Calculated properties

According to DFT (r2SCAN), BaCuCmO2(BO3) (P4bm, no. 100) has a calculated least direct gap of 1.11 eV. According to hybrid DFT (HSE06), Br3F3N3P3 (Cmc21, no. 36) has a calculated least direct gap of 5.99 eV and a calculated band gap with spin-orbit coupling of 5.90 eV. According to hybrid DFT (HSE06), Ag2GeSSe2 (Cmc21, no. 36) has a calculated least direct gap of 1.35 eV and a calculated band gap with spin-orbit coupling of 1.06 eV. According to hybrid DFT (HSE06), EuRbSe3Zn (Cmcm, no. 63) has a calculated least direct gap of 0.78 eV. According to DFT (r2SCAN), AgF7K3 (Cm, no. 8) has a calculated least direct gap of 0.80 eV. According to hybrid DFT (HSE06), F6InNb (R-3, no. 148) has a calculated least direct gap of 3.81 eV and a calculated band gap with spin-orbit coupling of 3.77 eV. According to hybrid DFT (HSE06), BLiS3Sr (Pnma, no. 62) has a calculated least direct gap of 3.46 eV and a calculated band gap with spin-orbit coupling of 3.42 eV. According to hybrid DFT (HSE06), Li6NbO6Tl (R-3m, no. 166) has a calculated least direct gap of 4.73 eV, a calculated band gap with spin-orbit coupling of 4.29 eV and a calculated least direct gap with spin-orbit coupling of 4.36 eV. At the PBE0 level, MnO48Sc7W12 (P1, no. 1) shows a calculated least direct gap of 4.09 eV, a density of 4.45 g/cm³ and an energy above competing phases of 3 meV/atom. At the vdW-DF2 level, defect chalcopyrite Ga2HgSe4 shows a calculated least direct gap of 0.49 eV. Experiment gives it a smallest direct gap of 1.95 eV (thiogallate, 300 K, optical). According to DFT (r2SCAN), K3LiPtO4 (C2/c) has a calculated least direct gap of 0.31 eV and a calculated band gap with spin-orbit coupling of 0.39 eV. According to hybrid DFT (HSE06), F3Mn8O13 (P1, no. 1) has a calculated least direct gap of 0.12 eV.